Simulation summary

[PBEsol+D3(BJ)] γ-copper(I) iodide: unit cell volume = 200.8 Å³, number of formula units Z = 4
[r2SCAN+U] Sr3MgCoO6 in R-3c, No. 167: unit cell volume (hexagonal axes) = 863.9 Å³, number of formula units Z = 6, volume per atom = 13.09 Å³
[r²SCAN] BaCdV2O6 in Fm-3m: unit cell volume (Z = 4) = 460.0 Å³
[vdW-DF-cx] BaCaZn2 in R3m, No. 160: unit cell volume (hexagonal axes) = 373.4 Å³, number of formula units Z = 3
[PBEsol] Ti2CoIn in F-43m: unit cell volume = 244.8 Å³, number of atoms in the cell = 16
[PET-OMAD-S (machine-learned potential)] indium suboxide in Pn-3m, No. 224: unit cell volume (6 atoms) = 128.6 Å³, volume per atom = 21.44 Å³
[HSE06] Mg3Zn3S2Se4 in Cm: unit cell volume = 565.0 Å³, number of atoms in the cell = 24
[LDA] KTlS3 in Cmc21: unit cell volume = 473.4 Å³, number of atoms in the cell = 20